Simulation summary

| crystal | symmetry | method | result |
|---|---|---|---|
| Mo2F7 | No. 63 | r2SCAN+U | conventional cell volume (36 atoms) 522.4 Å³ |
| cubic GaSb | - | DFT (LDA) | unit-cell volume (8 atoms) 221.2 Å³ |